At the PET-OMAD, harmonic, on a structure that the potential relaxed and DFT didn't level, Cu2Ca3N3 (I4/mmm, No. 139) shows an edge ratio ν_high/ν_low of the lowest-lying vibrational band gap predicted by an ML potential (1 for a gapless spectrum) of 1.67, a MLIP zero-point energy E_ZPE of 52.1 meV atom⁻¹ and a MLIP vibrational entropy S_vib at 298 K of 192.8 J/(mol K). According to PBEsol, quasi-harmonic to first order, at constant pressure, with the electrons' part, if any, Al8Ni4Zr (I4/mmm, No. 139) has a PBEsol specific heat at constant pressure at 300 K of 296 J/(mol K).